Computed values

Q: What does r2SCAN give for Ir$_5$Zr$_3$ (Cmmm)?
A: The interband ε2 (0.5 eV) is 50, the interband ε2 (0.75 eV) is 38, the interband ε2 (1 eV) is 31, the interband ε2 (1.25 eV) is 35, the interband ε2 (1.5 eV) is 30 and the interband ε2 (2 eV) is 26.

Task: estimate the r2SCAN+rVV10 result for Ag$_6$ClI$_5$ (P3m1).
Answer: energy above hull 23 meV/atom, cohesive energy 2.61 eV/atom, density 5.97 g/cm³ and formation energy with spin-orbit coupling -0.302 eV/atom